Simulation summary

- C18H16FN in P-1: r2SCAN+rVV10 unit cell volume (72 atoms) 631.4 Å³, volume per atom 8.770 Å³
- Au$_{4}$W in I4/m, tetragonal: PET-OMat-S (machine-learned potential) unit cell volume (Z = 2) 174.6 Å³
- NdCu2Zn9 in I41/amd: r2SCAN unit cell volume 720.0 Å³, number of formula units Z 4
- 2H-SiC in P63mc: LDA unit cell volume (Z = 2) 40.55 Å³
- GeO$_{6}$Si$_{2}$ in C2/c, monoclinic: HSE06 unit cell volume 391.3 Å³, number of atoms in the cell 36
- CuYZr$_{2}$ in Immm, orthorhombic: r2SCAN unit cell volume (Z = 2) 177.9 Å³
- PdSeTe in Pmn2$_{1}$, orthorhombic: PET-MAD-S 1.6 (machine-learned potential) unit cell volume 141.6 Å³, number of atoms in the cell 6, volume per atom 23.60 Å³
- AlN$_{4}$Sc$_{3}$ in Cmmm, orthorhombic: LDA unit cell volume 163.5 Å³, number of formula units Z 2
- epsilon carbide (Fe$_{3}$C): PBEsol unit cell volume (Z = 2) 77.36 Å³, volume per atom 9.670 Å³
- CrRu2ZnGa in Pmmn: PBEsol unit cell volume 262.6 Å³, number of formula units Z 4, volume per atom 13.13 Å³
- As$_{2}$In$_{3}$P in P$\bar{3}$m1, trigonal: PBEsol+D3 unit cell volume 127.7 Å³, number of formula units Z 1
- CuAu-I ordered InGaAs2 in P-4m2: PBE unit cell volume (4 atoms) 106.5 Å³, volume per atom 26.63 Å³
- inverse Heusler Fe$_{2}$GeRh: r2SCAN unit cell volume (Z = 4) 203.2 Å³
- WVN in R3m: r2SCAN unit cell volume (hexagonal axes, 9 atoms) 101.3 Å³
- AlCo$_{5}$Ni$_{6}$ in Immm, orthorhombic: PBEsol unit cell volume (Z = 2) 253.4 Å³
- AlAs$_{5}$Ga$_{4}$ in I$\bar{4}$, tetragonal: PET-OMat-S (machine-learned potential) unit cell volume 475.4 Å³, number of formula units Z 2, volume per atom 23.77 Å³